CsBa6Ti3Ru2O18 (P-3m1) / r2SCAN+rVV10 / volume of the conventional unit cell (30 atoms) 464.4 Å³ / volume per atom 15.48 Å³
Mg1 S1 (#186) / GGA-PBEsol / volume of the conventional unit cell (Z = 8) 361.0 Å³ / volume per atom 22.57 Å³
Ge2 Sc1 (#63) / r²SCAN / volume of the conventional unit cell 220.7 Å³ / number of formula units Z 4
Cu1 F6 Pt1 (#148) / SevenNet-0 (machine-learned potential) / volume of the conventional unit cell (hexagonal axes) 312.5 Å³ / number of formula units Z 3
Be1 Ge1 N2 (#92) / r²SCAN / volume of the conventional unit cell (Z = 4) 153.4 Å³
K8AlSb4 (Fd-3m) / r2SCAN+rVV10 / volume of the conventional unit cell 4149 Å³ / number of atoms in the cell 104
Co2 Pt1 Si4 Ti1 (#6) / GGA-PBE / volume of the conventional unit cell 109.1 Å³ / number of atoms in the cell 8
Co4 Nb1 Zn1 (#216) / r²SCAN / volume of the conventional unit cell (24 atoms) 296.9 Å³
3R-MoS2 (#160) / MACE-MPA-0+D3(BJ) (machine-learned potential) / volume of the conventional unit cell (hexagonal axes) 157.6 Å³ / number of atoms in the cell 9
Ag1 Al1 Se4 Zn2 (#121) / HSE / volume of the conventional unit cell (16 atoms) 383.2 Å³
C1 Hf1 N1 Zr1 (#160) / GGA-PBE / volume of the conventional unit cell (hexagonal axes, 12 atoms) 148.8 Å³ / volume per atom 12.40 Å³
Al1 In2 P3 (#139) / LDA / volume of the conventional unit cell 224.2 Å³ / number of formula units Z 2 / volume per atom 18.68 Å³
Cd3 Mg1 S2 Te2 (#160) / WC / volume of the conventional unit cell (hexagonal axes) 699.3 Å³ / number of atoms in the cell 24
α-cristobalite SiO2 / PET-OMat-S (machine-learned potential) / volume of the conventional unit cell 183.3 Å³ / number of atoms in the cell 12
Nb2 S4 Sn1 (#166) / r²SCAN / volume of the conventional unit cell (hexagonal axes, Z = 3) 434.5 Å³
19H-SiC / GGA-PBE / volume of the conventional unit cell 398.4 Å³ / number of atoms in the cell 38